CsPbSb (P3m1, trigonal) (temperature: 600, bands: hse06, carriers: holes, doping: 19) was studied in strained cells' stresses (r²SCAN), where its longitudinal elastic constant supplied to AMSET equals 33 GPa.
Within r²SCAN+D4, tetragonal cadmium diphosphide is found to have a formation energy from the elements of -0.19 eV per atom.
Within DFT-r2SCAN, LuInO<sub>3</sub> (P6<sub>3</sub>cm, hexagonal) is found to have a spontaneous polarization P<sub>s</sub> of 10.7 μC cm⁻², an upper limit of the energy barrier to polarisation reversal of 7.2 meV/atom, a polar well depth ΔE per atom (upper bound) of 7.2 meV/atom, an upper limit of the intrinsic coercive field of 12.3 MV/cm and an energy difference ΔE (non-polar reference minus polar structure) of 7.2 meV/atom.
Within DFT-r2SCAN, YCo<sub>4</sub>Sb<sub>2</sub> (P4<sub>2</sub>/mnm, tetragonal) is found to have a formation energy from the elements of -0.20 eV per atom.
An O substitutional on N (O<sub>N</sub>) (next to 3 Ca and 3 Zr) in Ca<sub>4</sub>Zr<sub>3</sub>TaN<sub>8</sub> (R-3m, rhombohedral) (1/16 substitution) was studied in DFT-r2SCAN, where its energy of substitution equals -2.59 eV.
Free holes in high-pressure clinoenstatite (magnesium metasilicate) (C2/c, monoclinic) was studied in HSE06 + spin-orbit coupling, where its maximum power factor divided by relaxation time at 300 K equals 19 ×10¹⁰ W/(m K² s), its maximum power factor divided by relaxation time at 600 K equals 33 ×10¹⁰ W/(m K² s) and its maximum power factor divided by relaxation time at 900 K equals 35 ×10¹⁰ W/(m K² s).
Within DFT-r2SCAN, Cu<sub>2</sub>AgZn<sub>2</sub>Ga<sub>2</sub> (C2/m, monoclinic) is found to have a formation energy from the elements of 0.01 eV per atom.
Within DFT-r2SCAN, Cu<sub>3</sub>NbSe<sub>3</sub>S (R3m, rhombohedral) (T = 300 K) is found to have a frequency below which phonons contribute 50% of κ<sub>L</sub> of 42 cm-1 and a frequency below which phonons contribute 90% of κ<sub>L</sub> of 68 cm-1.
Within DFT-r2SCAN, Zn2BeO3 (Imm2) (at 300 K) is found to have a frequency at which the normalised accumulated lattice thermal conductivity for 100 nm crystallites reaches 50% of 109 cm-1 and a frequency at which the normalised accumulated lattice thermal conductivity for 100 nm crystallites reaches 90% of 322 cm-1.
Within DFT-r2SCAN, Ba<sub>2</sub>(CO<sub>3</sub>)F<sub>2</sub> (Pbcn, orthorhombic) (T = 300 K) is found to have a frequency below which phonons contribute 50% of κ<sub>L</sub> of 42 cm-1 and a frequency below which phonons contribute 90% of κ<sub>L</sub> of 106 cm-1.
Ti2NiAg (P4mm) was studied in SCAN, where its average DOS within approximately ±0.2 eV of the Fermi level equals 0.593 states/eV per atom and its mean Fermi velocity ⟨v<sub>F</sub>⟩ equals 3.455 10⁵ m/s.
TiSi<sub>2</sub>O<sub>6</sub> (C2, monoclinic) was studied in DFT-PBEsol, where its frequency of the lowest Γ-point optical mode (negative values denote imaginary frequencies) equals 74.77 cm-1, its mean high-frequency relative permittivity equals 2.886 and its orientationally averaged refractive index in the long-wavelength limit equals 1.699.
Ni<sub>15</sub>Al<sub>4</sub>Sn (P4/mmm, tetragonal) was studied in DFT-r2SCAN, where its spin contribution to the total magnetic moment with SOC equals 4.00 μB per formula unit.
Within DFT-r2SCAN, CdInAsS (Pmn21) is found to have a magnetic moment per atom of 0.00 μB/atom.
CoRh3O8 (R-3m) was studied in rVV10, where its formation energy from the elements equals -0.83 eV per atom.
Within DFT-r2SCAN, a dilute solid solution of copper in La<sub>5</sub>Ru<sub>3</sub>Al<sub>2</sub> (I2<sub>1</sub>3, cubic) (remark: it replaces Al) is found to have a solution energy at the solubility limit of 0.07 eV and a volume change of -6.9 Å³ per solute atom.
Cu2HgSiTe2S2 (C2) was studied in DFT-r2SCAN, where its mean Bader charge on copper atoms equals 0.40 e, its mean Bader charge on mercury atoms equals 0.35 e, its mean Bader charge on silicon atoms equals 1.71 e, its mean Bader charge on tellurium atoms equals -0.36 e and its mean Bader charge on sulfur atoms equals -1.08 e.
A H interstitial defect (H<sub>i</sub>) in Ba<sub>2</sub>ScO<sub>3</sub>F (I4mm, tetragonal) (in the growth environment that most promotes this defect) was studied in r²SCAN with HSE06 band edges, where its formation energy in the -1 charge state with the Fermi level at the valence band maximum equals 4.73 eV.
pyrite-type nickel diarsenide (Pa-3, cubic) was studied in DFT-r2SCAN, where its As NQCC (absolute value) equals 48.5 MHz and its highest pure quadrupole resonance frequency of arsenic equals 24.3 MHz.
Within r²SCAN+U, SrFeCr2O8 (C2/m) is found to have an effective electron mass at 5° to the a* axis of 2.2 m₀, an effective mass of electrons along the crystallographic b axis of 5.0 m₀ and an electron effective mass in a direction tilted 5 degrees from the c axis of 13 m₀.
Within r²SCAN+rVV10, Rb<sub>2</sub>KInBr<sub>4</sub> (P2/m, monoclinic) is found to have an electron band mass of 0.63 m₀.
PdPt<sub>3</sub>B<sub>2</sub> (Pm, monoclinic) was studied in DFT-r2SCAN, where its elastic constant C<sub>11</sub> equals 264 GPa, its elastic constant C<sub>12</sub> equals 190 GPa, its elastic constant C<sub>13</sub> equals 217 GPa, its elastic constant C<sub>22</sub> equals 315 GPa, its elastic constant C<sub>23</sub> equals 167 GPa and its elastic constant C<sub>33</sub> equals 278 GPa.
Within r²SCAN+rVV10, Fr4ICl3 (Cmmm) is found to have a V<sub>zz</sub> at the I nucleus of 1.12 ×10²¹ V/m², an asymmetry parameter of the electric field gradient at I of 0.76, an I NQCC (absolute value) of 18.7 MHz and a highest pure quadrupole resonance frequency of iodine of 5.13 MHz.
Within DFT-r2SCAN, Cu<sub>2</sub>InSe<sub>2</sub>S (Cc, monoclinic) is found to have an elastic constant C<sub>11</sub> of 108 GPa, an elastic constant C<sub>12</sub> of 54.3 GPa, an elastic constant C<sub>13</sub> of 49.8 GPa, an elastic constant C<sub>22</sub> of 107 GPa, an elastic constant C<sub>23</sub> of 49.0 GPa and an elastic constant C<sub>33</sub> of 109 GPa.
Within DFT-r2SCAN, LaYBiO2 (I4mm) is found to have an imaginary part of the interband dielectric function at 0.5 eV of 2.7, an imaginary part of the interband dielectric function at 0.75 eV of 0.69, an imaginary part of the interband dielectric function at 1 eV of 0.26, an imaginary part of the interband dielectric function at 1.25 eV of 0.12, an imaginary part of the interband dielectric function at 1.5 eV of 0.28 and an imaginary part of the interband dielectric function at 2 eV of 0.26.
Within DFT-r2SCAN, Ca<sub>2</sub>Pt<sub>2</sub>In (C2/c, monoclinic) is found to have an In NQCC (absolute value) of 161 MHz and a highest pure quadrupole resonance frequency of indium of 26.8 MHz.
Within DFT-r2SCAN, B8O (Cm) (remark: signs depend on the cell's orientation) is found to have an e<sub>11</sub> of 0.01 C/m2, an e<sub>12</sub> of 0.00 C/m2, an e<sub>13</sub> of -0.01 C/m2, an e<sub>15</sub> of 0.01 C/m2, an e<sub>24</sub> of 0.23 C/m2 and an e<sub>26</sub> of -0.07 C/m2.
BeIBr (Ima2, orthorhombic) was studied in DFT-HSE06, where its calculated band-gap energy equals 5.50 eV.
Within BEEF-vdW, BaPd<sub>2</sub>Si (R-3m, rhombohedral) (lattice parameters set to BaPd<sub>2</sub>Ga values) is found to have an average DOS within approximately ±0.2 eV of the Fermi level of 0.637 states/eV per atom and a mean Fermi velocity ⟨v<sub>F</sub>⟩ of 5.295 10⁵ m/s.
La<sub>6</sub>SnAs<sub>2</sub>Se<sub>3</sub> (C2/m, monoclinic) was studied in r²SCAN+rVV10, where its elastic constant C<sub>44</sub> equals 68.9 GPa, its elastic constant C<sub>55</sub> equals 31.1 GPa, its elastic constant C<sub>66</sub> equals 28.0 GPa, its elastic constant C<sub>15</sub> equals 20.0 GPa, its elastic constant C<sub>25</sub> equals -9.5 GPa and its elastic constant C<sub>35</sub> equals -7.3 GPa.
Within DFT-HSE06, the N-La pair (N<sub>O</sub>–La<sub>Zr</sub>) in zircon-type ZrSiO<sub>4</sub> (remark: La_Zr–N_O(+3) may not be converged; the host may rearrange around La_Zr–N_O(+3); the host may rearrange around N_O(+4)) is found to have a pairing energy (La<sub>Zr</sub>[-] + N<sub>O</sub>[4+] → (La<sub>Zr</sub>–N<sub>O</sub>)[3+], positive = bound) of 1.24 eV.
Pd3InC (Pm-3m) was studied in DFT-r2SCAN, where its ρ<sub>calc</sub> equals 10.19 g cm⁻³, its atomisation energy per atom equals 4.47 eV per atom and its DOS at E<sub>F</sub> equals 0.379 per eV per atom.